Al1 As1 Ga5 Sb5 (space group P3m1, trigonal) was studied in MS0, where its cell volume V equals 332.1 Å³, its number of atoms in the cell equals 12 and its volume per atom equals 27.67 Å³.
Within r²SCAN+rVV10, In4Se3 (space group Pnnm) is found to have a cell volume V of 775.9 Å³ and a number of atoms in the cell of 28.
Within DFT (LDA), Ga1 Se2 Y1 (space group R-3m, rhombohedral) is found to have a cell volume V (hexagonal axes, Z = 3) of 290.9 Å³.
Within DFT (LDA), As2 Ge1 S2 Te2 (space group R3m, rhombohedral) is found to have a cell volume V (hexagonal axes) of 473.0 Å³ and a number of formula units Z of 3.
P2 Rb2 Ti1 (space group Ibam, orthorhombic) was studied in DFT (r2SCAN), where its cell volume V (Z = 4) equals 639.2 Å³.
Br1 Cl1 K2 (space group P-6m2, hexagonal) was studied in DFT (r2SCAN), where its cell volume V equals 167.5 Å³ and its number of formula units Z equals 1.
Within DFT (r2SCAN), Lu2HfS5 (space group Cmcm) is found to have a cell volume V of 821.4 Å³ and a number of formula units Z of 4.
AlTe (space group R-3m) was studied in rVV10, where its cell volume V (hexagonal axes) equals 385.9 Å³ and its number of formula units Z equals 6.
Cr2 Fe1 N4 (space group Fd-3m, cubic) was studied in DFT (r2SCAN), where its cell volume V (Z = 8) equals 548.8 Å³ and its volume per atom equals 9.800 Å³.
Within r²SCAN+rVV10, ZrGeTeSe3 (space group Cmc21) is found to have a cell volume V of 612.2 Å³ and a number of atoms in the cell of 24.
Ca3 Hg1 O1 (space group Pm-3m, cubic) was studied in optB86b-vdW, where its cell volume V equals 110.3 Å³, its number of formula units Z equals 1 and its volume per atom equals 22.07 Å³.
3R-niobium(IV) sulfide was studied in optB88-vdW, where its cell volume V (hexagonal axes) equals 179.0 Å³ and its number of formula units Z equals 3.